r2SCAN gives ordered Zr$_{0.5}$Ti$_{0.5}$Al in P4/mmm a per-atom electron population of the occupied Zr(4d) states of 3.4, a Zr 4d-band center vs. E$_{F}$ (occupied states) of -1.91 eV, a per-atom electron population of the occupied Ti(3d) states of 2.8, a Ti 3d-band center vs. E$_{F}$ (occupied states) of -1.46 eV, a per-atom electron population of the occupied Al(3p) states of 2.3 and an Al 3p-band center vs. E$_{F}$ (occupied states) of -2.86 eV.
r2SCAN predicts that Hf8Pd3Zn in P4/mmm has a per-atom electron population of the occupied Hf(5d) states of 3.1, a Hf 5d-band center vs. E$_{F}$ (occupied states) of -1.86 eV, a per-atom electron population of the occupied Pd(4d) states of 9.2, a Pd 4d-band center vs. E$_{F}$ (occupied states) of -3.93 eV, a per-atom electron population of the occupied Zn(3d) states of 9.9 and a Zn 3d-band center vs. E$_{F}$ (occupied states) of -7.40 eV.
r2SCAN gives ThIrAl in P-62m a per-atom electron population of the occupied Al(3p) states of 2.0 and an Al 3p-band center vs. E$_{F}$ (occupied states) of -2.90 eV.
r2SCAN gives ordered Hf$_{1.5}$Ti$_{0.5}$Cu in P4mm a per-atom electron population of the occupied Hf(5d) states of 3.2, a Hf 5d-band center vs. E$_{F}$ (occupied states) of -1.87 eV, a per-atom electron population of the occupied Ti(3d) states of 2.9, a Ti 3d-band center vs. E$_{F}$ (occupied states) of -1.47 eV, a per-atom electron population of the occupied Cu(3d) states of 9.6 and a Cu 3d-band center vs. E$_{F}$ (occupied states) of -3.55 eV.
r2SCAN+rVV10 gives Ba$_{5}$AsI$_{5}$ in C2/m a per-atom electron population of the occupied I(5p) states of 5.7 and an I 5p-band center vs. E$_{F}$ (occupied states) of -5.26 eV.
r2SCAN predicts that Ti$_{6}$NSe$_{2}$ in C2/m has a per-atom electron population of the occupied Ti(3d) states of 2.9, a Ti 3d-band center vs. E$_{F}$ (occupied states) of -1.77 eV, a per-atom electron population of the occupied N(2p) states of 4.2, a N 2p-band center vs. E$_{F}$ (occupied states) of -5.33 eV, a per-atom electron population of the occupied Se(4p) states of 4.5 and a Se 4p-band center vs. E$_{F}$ (occupied states) of -5.97 eV.
r2SCAN+U gives Sr$_{6}$ScCr(BO$_{3}$)$_{6}$ in R-3 a per-atom electron population of the occupied Sc(3d) states of 1.1, a normalized first moment of the occupied Sc 3d projected density of states about the VBM of -3.50 eV, a per-atom electron population of the occupied Cr(3d) states of 4.1, a normalized first moment of the occupied Cr 3d projected density of states about the VBM of -1.96 eV, a per-atom electron population of the occupied B(2p) states of 1.0 and a normalized first moment of the occupied B 2p projected density of states about the VBM of -4.65 eV.
r2SCAN predicts that SrNiRhSb2 in P4/nmm has a per-atom electron population of the occupied Ni(3d) states of 9.0, a Ni 3d-band center vs. E$_{F}$ (occupied states) of -1.62 eV, a per-atom electron population of the occupied Rh(4d) states of 8.6, a Rh 4d-band center vs. E$_{F}$ (occupied states) of -2.64 eV, a per-atom electron population of the occupied Sb(5s) states of 1.6 and a Sb 5s-band center vs. E$_{F}$ (occupied states) of -10.01 eV.
r2SCAN+U predicts that Rb3La2PuO6 in C2/m has a per-atom electron population of the occupied Pu(6d) states of 1.2, a normalized first moment of the occupied Pu 6d projected density of states about the VBM of -3.78 eV, a per-atom electron population of the occupied Pu(5f) states of 5.2, a normalized first moment of the occupied Pu 5f projected density of states about the VBM of -0.57 eV, a per-atom electron population of the occupied O(2p) states of 4.9 and a normalized first moment of the occupied O 2p projected density of states about the VBM of -3.35 eV.
r2SCAN gives ordered In$_{0.5}$Al$_{0.5}$N in I-42d a per-atom electron population of the occupied N(2p) states of 4.4 and a normalized first moment of the occupied N 2p projected density of states about the VBM of -2.17 eV.
r2SCAN+U gives YPu2F11 in Ibam a per-atom electron population of the occupied F(2p) states of 5.5 and a normalized first moment of the occupied F 2p projected density of states about the VBM of -2.60 eV.
r2SCAN gives Y$_{4}$Ga$_{2}$O$_{9}$ in P2$_{1}$/c a per-atom electron population of the occupied Y(4d) states of 1.1, a normalized first moment of the occupied Y 4d projected density of states about the VBM of -2.10 eV, a per-atom electron population of the occupied Ga(4s) states of 0.5, a normalized first moment of the occupied Ga 4s projected density of states about the VBM of -5.03 eV, a per-atom electron population of the occupied Ga(4p) states of 0.8 and a normalized first moment of the occupied Ga 4p projected density of states about the VBM of -2.89 eV.
r2SCAN predicts that CsHSi$_{2}$O$_{5}$ in Pnma has a per-atom electron population of the occupied Cs(5p) states of 6.0, a normalized first moment of the occupied Cs 5p projected density of states about the VBM of -5.68 eV, a per-atom electron population of the occupied H(1s) states of 0.4, a normalized first moment of the occupied H 1s projected density of states about the VBM of -5.88 eV, a per-atom electron population of the occupied Si(3p) states of 0.9 and a normalized first moment of the occupied Si 3p projected density of states about the VBM of -4.59 eV.
r2SCAN gives Tm2Co7B3 in P6/mmm a per-atom electron population of the occupied Tm(5d) states of 2.3, a Tm 5d-band center vs. E$_{F}$ (occupied states) of -2.97 eV, a per-atom electron population of the occupied Co(3d) states of 7.8, a Co 3d-band center vs. E$_{F}$ (occupied states) of -2.46 eV, a per-atom electron population of the occupied B(2p) states of 2.7 and a B 2p-band center vs. E$_{F}$ (occupied states) of -4.16 eV.
r2SCAN predicts that Hf5CN4 in R-3m has a per-atom electron population of the occupied Hf(5d) states of 2.5, a Hf 5d-band center vs. E$_{F}$ (occupied states) of -4.69 eV, a per-atom electron population of the occupied C(2p) states of 3.4, a C 2p-band center vs. E$_{F}$ (occupied states) of -3.96 eV, a per-atom electron population of the occupied N(2p) states of 4.1 and a N 2p-band center vs. E$_{F}$ (occupied states) of -5.81 eV.
r2SCAN gives Ba$_{3}$In$_{2}$Sn$_{2}$ in Immm a per-atom electron population of the occupied Ba(5p) states of 6.0, a Ba 5p-band center vs. E$_{F}$ (occupied states) of -14.16 eV, a per-atom electron population of the occupied In(5s) states of 1.2, an In 5s-band center vs. E$_{F}$ (occupied states) of -5.77 eV, a per-atom electron population of the occupied In(5p) states of 2.5 and an In 5p-band center vs. E$_{F}$ (occupied states) of -2.29 eV.